Simulation summary

When B27 TiSi (at T = 300 K) is calculated with r²SCAN, the phonon frequency below which 50% of the heat is carried is 130 cm⁻¹ and the phonon frequency below which 90% of the heat is carried is 229 cm⁻¹. When In(SeO3)F (P-1) (at T = 300 K) is calculated with r²SCAN, the phonon frequency below which 50% of the heat is carried is 48 cm⁻¹ and the phonon frequency below which 90% of the heat is carried is 177 cm⁻¹. When Mn2CoSn (Imm2) (at T = 300 K) is calculated with r²SCAN, the phonon frequency below which 50% of the heat is carried is 74 cm⁻¹ and the phonon frequency below which 90% of the heat is carried is 154 cm⁻¹. We ran r²SCAN on NaAlO2 (P41212) (at 300 K) and found that its phonon frequency below which 50% of the heat is carried is 64 cm⁻¹ and its phonon frequency below which 90% of the heat is carried is 292 cm⁻¹. We ran r2SCAN+U on SrMn3(P2O7)2 (P21/c) (at T = 600 K) and found that its phonon frequency below which 50% of the heat is carried is 58 cm⁻¹ and its phonon frequency below which 90% of the heat is carried is 191 cm⁻¹. When MgMnSbO6 (P-31c) (at T = 600 K) is calculated with r2SCAN+U, the phonon frequency below which 50% of the heat is carried is 82 cm⁻¹ and the phonon frequency below which 90% of the heat is carried is 214 cm⁻¹. We ran r²SCAN on monoclinic LaTaO4 (at T = 600 K) and found that its phonon frequency below which 50% of the heat is carried is 72 cm⁻¹ and its phonon frequency below which 90% of the heat is carried is 383 cm⁻¹. When TiAu4 (I4/m) (at T = 600 K) is calculated with r²SCAN, the phonon frequency below which 50% of the heat is carried is 44 cm⁻¹ and the phonon frequency below which 90% of the heat is carried is 102 cm⁻¹. We ran r²SCAN on Li4RuH6 (R-3c) (at T = 300 K) and found that its phonon frequency below which 50% of the heat is carried is 76 cm⁻¹ and its phonon frequency below which 90% of the heat is carried is 148 cm⁻¹. When MgZrN2 (I41/amd) (at T = 600 K) is calculated with r²SCAN, the phonon frequency below which 50% of the heat is carried is 79 cm⁻¹ and the phonon frequency below which 90% of the heat is carried is 364 cm⁻¹. We ran r²SCAN on SrP3 (C2/m) (at T = 600 K) and found that its phonon frequency below which 50% of the heat is carried is 47 cm⁻¹ and its phonon frequency below which 90% of the heat is carried is 112 cm⁻¹. We ran r2SCAN+U on MnZrO3 (R3c) (at T = 300 K) and found that its phonon frequency below which 50% of the heat is carried is 68 cm⁻¹ and its phonon frequency below which 90% of the heat is carried is 191 cm⁻¹. When kiddcreekite Cu6SnWS8 (at T = 600 K) is calculated with r²SCAN, the phonon frequency below which 50% of the heat is carried is 34 cm⁻¹ and the phonon frequency below which 90% of the heat is carried is 60 cm⁻¹. When AgCuGaF6 (C2/c) (at 300 K) is calculated with r²SCAN, the phonon frequency below which 50% of the heat is carried is 44 cm⁻¹ and the phonon frequency below which 90% of the heat is carried is 203 cm⁻¹. We ran r²SCAN on Sr2GaTaO6 (C2/m) (at T = 300 K) and found that its phonon frequency below which 50% of the heat is carried is 114 cm⁻¹. When A-site-ordered spinel LiFeCr4O8 (at T = 600 K) is calculated with r2SCAN+U, the phonon frequency below which 50% of the heat is carried is 86 cm⁻¹ and the phonon frequency below which 90% of the heat is carried is 206 cm⁻¹.